Computed values

compound, space group, theory, result
GeAl2SnO6, R3, MACE-MPA-0 (machine-learned potential), "unit cell volume (hexagonal axes, 30 atoms) 325.7 Å³; volume per atom 10.86 Å³"
Re2RuB, Cmcm, r2SCAN, unit cell volume (16 atoms) 193.9 Å³
Ba3Ga2Ge4O14, P321, r2SCAN, unit cell volume 322.0 Å³; number of formula units Z 1; volume per atom 14.00 Å³
BaSrZrSnO6, Pmmm, rigid-ion Morse (force field), unit cell volume (Z = 1) 141.7 Å³; volume per atom 14.17 Å³
rock-salt beryllium oxide, -, PET-MAD-S 1.6 (machine-learned potential), unit cell volume (Z = 4) 47.43 Å³
InGaO2, I4mm, r2SCAN, unit cell volume 125.8 Å³; number of formula units Z 2
BaPo, Fm-3m, r²SCAN+rVV10, unit cell volume (Z = 4) 365.7 Å³
In2PSb, Cm, MACE-MPA-0 (machine-learned potential), unit cell volume 497.4 Å³; number of formula units Z 4
TaSn, P63/mmc, rSCAN, unit cell volume 109.3 Å³; number of atoms in the cell 4
Li4CaBi2, R-3m, PET-OMat-S+D3(BJ) (machine-learned potential), "unit cell volume (hexagonal axes, 21 atoms) 454.7 Å³; volume per atom 21.65 Å³"
cubic AlLaO3, Pm-3m, LDA, unit cell volume (Z = 1) 52.40 Å³
MgCdSn2O6, Cm, PET-OMat-S+D3(BJ) (machine-learned potential), unit cell volume (20 atoms) 262.0 Å³; volume per atom 13.10 Å³
HfPd3, Pm-3m, optB86b-vdW, unit cell volume (4 atoms) 62.89 Å³
Sn2NbSiS6, P-1, r²SCAN+rVV10, unit cell volume (40 atoms) 974.8 Å³
ZnAl2Zr7N11, P31m, r2SCAN, unit cell volume 771.8 Å³; number of atoms in the cell 63; volume per atom 12.25 Å³
TiWTe8, P422, PBEsol, unit cell volume 280.4 Å³; number of formula units Z 1